monoclinic ordered Hg0.5Zn0.5S in Cm, no. 8 / r2SCAN / phonon entropy at 50 K 15.2 J/(mol K) / phonon entropy at 100 K 31.2 J/(mol K) / phonon entropy at 200 K 56.4 J/(mol K) / phonon entropy at 298 K 74.2 J/(mol K) / phonon entropy at 600 K 107.6 J/(mol K) / phonon entropy at 1000 K 132.6 J/(mol K)
Mg2Ta2O7 in P-1 / r2SCAN / phonon entropy at 50 K 16 J/(mol K) / phonon entropy at 100 K 54 J/(mol K) / phonon entropy at 200 K 136 J/(mol K) / phonon entropy at 298 K 208 J/(mol K) / phonon entropy at 600 K 368 J/(mol K) / phonon entropy at 1000 K 502 J/(mol K)
monoclinic NaLiNiPO4F in P21/c, no. 14 / r2SCAN+U / phonon entropy at 50 K 7.2 J/(mol K) / phonon entropy at 100 K 36.0 J/(mol K) / phonon entropy at 200 K 103.5 J/(mol K) / phonon entropy at 298 K 161.1 J/(mol K) / phonon entropy at 600 K 288.9 J/(mol K) / phonon entropy at 1000 K 396.0 J/(mol K)
orthorhombic GaKCl4 in Pnna, no. 52 / r2SCAN+rVV10 / phonon entropy at 50 K 40.8 J/(mol K) / phonon entropy at 100 K 97.2 J/(mol K) / phonon entropy at 200 K 177.6 J/(mol K) / phonon entropy at 298 K 231.6 J/(mol K) / phonon entropy at 600 K 332.4 J/(mol K) / phonon entropy at 1000 K 408.0 J/(mol K)
Co2B in I4/mcm / r2SCAN / phonon entropy at 50 K 1.5 J/(mol K) / phonon entropy at 100 K 11.1 J/(mol K) / phonon entropy at 200 K 36.6 J/(mol K) / phonon entropy at 298 K 58.8 J/(mol K) / phonon entropy at 600 K 105.3 J/(mol K) / phonon entropy at 1000 K 142.2 J/(mol K) [measured: standard entropy = 59.9 J/(mol K) (298 K)]
rhombohedral MgO in R-3m, no. 166 / r2SCAN / phonon entropy at 50 K 0.2 J/(mol K) / phonon entropy at 100 K 2.8 J/(mol K) / phonon entropy at 200 K 14.8 J/(mol K) / phonon entropy at 298 K 27.6 J/(mol K) / phonon entropy at 600 K 57.2 J/(mol K) / phonon entropy at 1000 K 81.4 J/(mol K) [measured: MgO (Fm-3m): standard entropy = 26.97 J/(mol K) (298 K)]
monoclinic FePO4·2H2O in P21/c, no. 14 / r2SCAN+U / phonon entropy at 50 K 8 J/(mol K) / phonon entropy at 100 K 34 J/(mol K) / phonon entropy at 200 K 95 J/(mol K) / phonon entropy at 298 K 151 J/(mol K) / phonon entropy at 600 K 288 J/(mol K) / phonon entropy at 1000 K 409 J/(mol K) [measured: FePO4(H2O)2 (strengite, Pbca): standard entropy = 40.93 cal/(mol K) (298.15 K)]
tetragonal Sc2Ba3H2O5 in I4/mmm, no. 139 / r2SCAN / phonon entropy at 50 K 26 J/(mol K) / phonon entropy at 100 K 82 J/(mol K) / phonon entropy at 200 K 186 J/(mol K) / phonon entropy at 298 K 271 J/(mol K) / phonon entropy at 600 K 452 J/(mol K) / phonon entropy at 1000 K 599 J/(mol K)
rhombohedral ZnF3 in R-3c, no. 167 / r2SCAN / phonon entropy at 50 K 6.8 J/(mol K) / phonon entropy at 100 K 27.6 J/(mol K) / phonon entropy at 200 K 70.0 J/(mol K) / phonon entropy at 298 K 102.4 J/(mol K) / phonon entropy at 600 K 167.2 J/(mol K) / phonon entropy at 1000 K 216.8 J/(mol K)
Na3GaS3 in P21/c / r2SCAN / phonon entropy at 50 K 27.3 J/(mol K) / phonon entropy at 100 K 81.9 J/(mol K) / phonon entropy at 200 K 172.9 J/(mol K) / phonon entropy at 298 K 235.2 J/(mol K) / phonon entropy at 600 K 352.1 J/(mol K) / phonon entropy at 1000 K 440.3 J/(mol K)
Rb3Nb(O2)4 in I-42m / r2SCAN / phonon entropy at 50 K 53 J/(mol K) / phonon entropy at 100 K 130 J/(mol K) / phonon entropy at 200 K 248 J/(mol K) / phonon entropy at 298 K 337 J/(mol K) / phonon entropy at 600 K 520 J/(mol K) / phonon entropy at 1000 K 666 J/(mol K)
monoclinic PtBa6S5 in C2/m, no. 12 / r2SCAN+rVV10 / phonon entropy at 50 K 79 J/(mol K) / phonon entropy at 100 K 206 J/(mol K) / phonon entropy at 200 K 384 J/(mol K) / phonon entropy at 298 K 498 J/(mol K) / phonon entropy at 600 K 703 J/(mol K) / phonon entropy at 1000 K 856 J/(mol K)
orthorhombic CHKN2 in P212121, no. 19 / r2SCAN+rVV10 / phonon entropy at 50 K 12.5 J/(mol K) / phonon entropy at 100 K 37.5 J/(mol K) / phonon entropy at 200 K 77.5 J/(mol K) / phonon entropy at 298 K 106.0 J/(mol K) / phonon entropy at 600 K 167.0 J/(mol K) / phonon entropy at 1000 K 219.5 J/(mol K)
Mg2Ga2Se2S3 in P-3m1 / r2SCAN+rVV10 / phonon entropy at 50 K 22.5 J/(mol K) / phonon entropy at 100 K 79.2 J/(mol K) / phonon entropy at 200 K 186.3 J/(mol K) / phonon entropy at 298 K 263.7 J/(mol K) / phonon entropy at 600 K 413.1 J/(mol K) / phonon entropy at 1000 K 525.6 J/(mol K)
monoclinic Ta2BaO6 in C2/m, no. 12 / r2SCAN / phonon entropy at 50 K 22.5 J/(mol K) / phonon entropy at 100 K 63.9 J/(mol K) / phonon entropy at 200 K 142.2 J/(mol K) / phonon entropy at 298 K 205.2 J/(mol K) / phonon entropy at 600 K 339.3 J/(mol K) / phonon entropy at 1000 K 448.2 J/(mol K)
monoclinic MnNiBi2O6 in C2/c, no. 15 / r2SCAN+U / phonon entropy at 50 K 22 J/(mol K) / phonon entropy at 100 K 65 J/(mol K) / phonon entropy at 200 K 152 J/(mol K) / phonon entropy at 298 K 225 J/(mol K) / phonon entropy at 600 K 379 J/(mol K) / phonon entropy at 1000 K 502 J/(mol K)